According to rMS-RPBEl, Ti2Ag3 (I4/mmm) (at 15 GPa) has a N(E) within ~0.2 eV of EF of 0.647 states/eV per atom, a spin polarization near the Fermi level of 8.09 % and a maximum local spin moment of 0.724 μ_B.
According to optB88-vdW, InFeRh4Al2 (P4/mmm) (remark: not the ground state) has a N(E) within ~0.2 eV of EF of 0.582 states/eV per atom, a spin polarization near the Fermi level of -63.82 % and a maximum local spin moment of 3.093 μ_B.